Computed values

1. AmBr2F (Cm, monoclinic): r2SCAN+rVV10 layer electron affinity 6.62 eV, layer thickness between outermost nuclei 3.87 Å, layer strain when freed 0.0 %, layer spacing in the crystal 6.94 Å, shortest contact between layers 3.88 Å
2. ordered Hf0.5Zr0.5Si (Amm2, orthorhombic): r²SCAN plasma frequency 3.72 eV, rms Fermi velocity 6.40 ×10⁵ m/s, resistivity times mean free path 23.8 ×10⁻¹⁶ Ω m², lowest plasma frequency 3.46 eV, highest plasma frequency 4.01 eV, resistivity times mean free path along best axis 22.1 ×10⁻¹⁶ Ω m²
3. KSb4F13 (I-4, tetragonal), (1 1 0)-oriented surface, outermost layer half a layer of K, subsurface F, from the bulk band edges: r²SCAN surface ionization energy 7.60 eV
4. Ba2IrO4 (I4/mmm, tetragonal), (0 0 1)-oriented surface, 19.8 Å slab: MACE-MPA-0 (machine-learned potential) surface energy 0.43 J/m2
5. amorphous As31Se58Te11: r2SCAN+rVV10 (remark: a learned potential made the glass) harmonic heat capacity (100 K) 0.217 J/(g K), harmonic heat capacity (150 K) 0.254 J/(g K), harmonic heat capacity (200 K) 0.272 J/(g K), harmonic heat capacity (250 K) 0.281 J/(g K), harmonic heat capacity (300 K) 0.287 J/(g K), harmonic heat capacity (400 K) 0.293 J/(g K)
6. NaCoH4 (Imma, orthorhombic): HSE06 calculated least direct gap 0.90 eV
7. La3SiTe2 (Fddd, orthorhombic): r2SCAN+rVV10 density 5.91 g/cm³, energy above competing phases -17 meV/atom, cohesive energy 5.33 eV/atom, states at Fermi level 0.38 per eV per atom
8. C10H6N2O4 (P-1), self-trapped hole: r2SCAN+rVV10 (remark: no self-trapped carrier was found) trapping energy 0.00 eV
9. Sc2Zr3Te6 (P-3m1): r2SCAN+rVV10 volume 26.2 Å³/atom
10. LiMnSi2O6 (P-1, triclinic): r2SCAN+U volume 10.6 Å³/atom
11. PbGe4O9 (C2): r²SCAN elastic constant (C44) 52.8 GPa, elastic constant (C55) 66.5 GPa, elastic constant (C66) 35.5 GPa, elastic constant (C15) -5.1 GPa, elastic constant (C25) -14.6 GPa, elastic constant (C35) -5.6 GPa
12. Ag10Te (P4/nmm): r2SCAN+rVV10 elongation of the equilibrium shape 1, flatness of the equilibrium shape 2.28, share of the equilibrium shape on its main form of face 50 %, mean surface energy of the equilibrium shape 0.74 J/m², formation energy of a 5 nm particle 0.116 eV per atom, sphericity of the equilibrium shape 0.82
13. Sr2AgIn3Sn4 (P-4m2, tetragonal): r²SCAN density 6.21 g/cm³
14. Zr2Au3 (I4/mmm): r²SCAN resistivity times mean free path along worst axis 52.0 ×10⁻¹⁶ Ω m²
15. Y4TiSi2O9F6 (Cmcm, orthorhombic): r²SCAN field gradient Vzz (Ti) -3.87 ×10²¹ V/m², field gradient's asymmetry (Ti) 0.14, quadrupole coupling size (Ti) 23.1 MHz, highest NQR line (Ti) 4.95 MHz, field gradient Vzz (Si) -1.84 ×10²¹ V/m², field gradient's asymmetry (Si) 0.34
16. ScNbZn6 (P4/mmm, tetragonal): r²SCAN reflectance (450 nm) 42 %, reflectance (550 nm) 45 %, reflectance (633 nm) 57 %, reflectance (650 nm) 59 %
17. La2Ir2Pt4Zn (C2/m, monoclinic): GGA-PBEsol formation energy -0.58 eV/atom
18. YPd4P2 (Pnma, orthorhombic): r²SCAN volume 16.4 Å³/atom
19. NaAlSe2 (I-42d): PET-MAD-S 1.6 (machine-learned potential) elastic constant C44 20.16 GPa, Poisson's ratio (Hill average) 0.385, longitudinal speed of sound in a polycrystal 3.529 km/s, transverse speed of sound in a polycrystal 1.529 km/s, elastic Debye temperature 173.2 K
20. Rb2Cd2SnTe4 (C2/m, monoclinic): PET-MAD-S 1.6 (machine-learned potential) formation energy -0.78 eV/atom
21. FeNi2Te4 (C2/m), +1% biaxial strain in the (100) plane: GGA-PBEsol lattice constant a 12.19 Å, lattice constant b 3.908 Å, lattice constant c 6.657 Å, density 8.374 g/cm³, mean distance to the nearest neighbour 2.559 Å, shortest distance from Ni to its first shell of neighbours 2.551 Å
22. Sr2GaSbO6 (I4/m, tetragonal): HSE06 electronic permittivity 3.79, refractive index 1.95, birefringence 0.008, reflectance below the gap 0.103, electronic polarisability 14.0 Å³ per formula unit
23. Ni5(TeO3)4Br2 (C2/c): r2SCAN+U+rVV10 sizes of spin moments (with spin-orbit coupling, Ni) 1.68 μB
24. Nb14RuIr (Cmmm): r²SCAN resistivity times mean free path along worst axis 10.8 ×10⁻¹⁶ Ω m²